DFT results

Compound	Symmetry	System	Method	Remark	Result
YRh2Zn	Fm-3m	-	r²SCAN	-	unscreened free-electron (Drude) plasma energy 5.16 eV; first (lowest) plasmon energy 13.43 eV; solar absorptance of an opaque sample 41 %; daylight transmission at 10 nm thickness 26 %; avg. Im ε_inter for λ from 800 to 2500 nm 32
Ta12Sn3As	Pmmm	-	r²SCAN	-	real part of the dielectric function at 633 nm 4.8; imaginary part of the dielectric constant at a wavelength of 633 nm 28
Sr2Pd3Ge2	C2/m	-	r²SCAN	-	minimum Pd–Ge interatomic distance 2.47 Å; minimum Sr–Ge interatomic distance 3.19 Å
Y2AsPSe8	C2	-	rVV10	-	electron effective mass m* 0.70 m₀
orthorhombic KCdF3	Pnma	CB electrons	HSE06 with spin–orbit coupling	-	Seebeck coefficient α for a doping density of 1e+18/cm³ at 300 K -403 μV K⁻¹; Seebeck coefficient α for a doping density of 1e+19/cm³ at 300 K -212 μV K⁻¹; Seebeck coefficient α for a doping density of 1e+20/cm³ at 300 K -67 μV K⁻¹
NbMn3Pd12	P4/mmm	-	r²SCAN	-	D_calc 10.64 g/cm³; energy relative to the most stable decomposition products 10 meV atom⁻¹; cohesive energy per atom 4.48 eV/atom; total density of states (TDOS) at E_F 0.55 per eV per atom
ScPdSb(110) (F-43m)/HgCdO2(100) (C2/m) stack	-	-	r²SCAN+rVV10	-	separation work 2.01 J/m²; shortest film–substrate distance 1.97 Å; potential step due to the interface dipole -0.575 eV
neighborite (NaMgF3)	-	holes	r²SCAN with spin–orbit coupling	The holes are so heavy that they may hop rather than move in bands, which the calculation assumes	maximum S²σ/τ at 300 K 16 ×10¹⁰ W/(m K² s); maximum S²σ/τ at 600 K 16 ×10¹⁰ W/(m K² s); maximum S²σ/τ at 900 K 16 ×10¹⁰ W/(m K² s)